| Formula | Symmetry | Theory | Result |
|---|---|---|---|
| Ti5P6 | No. 65 | r²SCAN | unit cell volume 348.9 Å³; number of atoms in the cell 22 |
| HfLu | No. 187 | PBE | unit cell volume (Z = 1) 50.21 Å³; volume per atom 25.10 Å³ |
| vacancy-ordered double perovskite Cs2TeCl6 | - | MACE-MPA-0 (machine-learned potential) | unit cell volume (36 atoms) 1297 Å³ |
| ReNiSn | No. 215 | PET-OMat-S (machine-learned potential) | unit cell volume (Z = 4) 205.7 Å³; volume per atom 17.14 Å³ |
| HgCd2SSe2 | P1 | HSE06 | unit cell volume 167.6 Å³; number of formula units Z 1; volume per atom 27.93 Å³ |
| Ca4HfZrO8 | No. 55 | r²SCAN | unit cell volume 368.8 Å³; number of formula units Z 2 |
| HfNbN2 | No. 187 | r²SCAN | unit cell volume 44.43 Å³; number of formula units Z 1; volume per atom 11.11 Å³ |
| Cu3NiO5 | No. 2 | r2SCAN+U | unit cell volume 182.0 Å³; number of formula units Z 2; volume per atom 10.11 Å³ |